| Compound | Space group | Functional | Result |
|---|---|---|---|
| Mg₂ZrRh | I4/mmm | r2SCAN | bare Drude plasma energy 3.71 eV; ħω of the lowest plasmon 12.90 eV; plasmonic figure of merit −ε′/ε″ at 633 nm 0.18; solar absorptance at zero transmittance 40 %; visible light transmittance of a 10 nm film 28 %; bandwidth of hyperbolic dispersion 0.00 eV |
| CaZnGa6 | P4/mmm | r2SCAN | bare Drude plasma energy 5.62 eV; lowest principal unscreened plasma frequency 3.62 eV; ħω of the lowest plasmon 13.91 eV; plasmonic figure of merit −ε′/ε″ at 633 nm 0.19; solar absorptance at zero transmittance 30 %; visible light transmittance of a 10 nm film 18 % |
| Y₅PtTe₄ | I4/mmm | r2SCAN+rVV10 | bare Drude plasma energy 2.99 eV; lowest principal unscreened plasma frequency 1.34 eV; ħω of the lowest plasmon 15.40 eV; solar absorptance at zero transmittance 58 %; visible light transmittance of a 10 nm film 62 %; bandwidth of hyperbolic dispersion 0.00 eV |
| La₂C₂Cl | C2/c | r2SCAN | bare Drude plasma energy 2.83 eV; lowest principal unscreened plasma frequency 0.47 eV; ħω of the lowest plasmon 11.48 eV; solar absorptance at zero transmittance 55 %; visible light transmittance of a 10 nm film 40 %; bandwidth of hyperbolic dispersion 0.63 eV |
| La3MgGa2 | P-3m1 | r2SCAN | bare Drude plasma energy 2.23 eV; lowest principal unscreened plasma frequency 2.02 eV; ħω of the lowest plasmon 11.88 eV; plasmonic figure of merit −ε′/ε″ at 633 nm 0.07; solar absorptance at zero transmittance 40 %; visible light transmittance of a 10 nm film 18 % |
| Fe₃Co | R3̄m | r2SCAN | bare Drude plasma energy 6.35 eV; lowest principal unscreened plasma frequency 6.24 eV; ħω of the lowest plasmon 7.05 eV; plasmonic figure of merit −ε′/ε″ at 633 nm 0.04; solar absorptance at zero transmittance 37 %; visible light transmittance of a 10 nm film 23 % |
| TiNb₂Rh₃ | Cmmm | r2SCAN | bare Drude plasma energy 4.64 eV; lowest principal unscreened plasma frequency 3.19 eV; ħω of the lowest plasmon 9.77 eV; solar absorptance at zero transmittance 37 %; visible light transmittance of a 10 nm film 15 %; bandwidth of hyperbolic dispersion 0.00 eV |
| Pd₆Ag₂Au | Fmmm | r2SCAN | bare Drude plasma energy 5.39 eV; lowest principal unscreened plasma frequency 5.03 eV; ħω of the lowest plasmon 22.51 eV; plasmonic figure of merit −ε′/ε″ at 633 nm 0.61; solar absorptance at zero transmittance 32 %; visible light transmittance of a 10 nm film 27 % |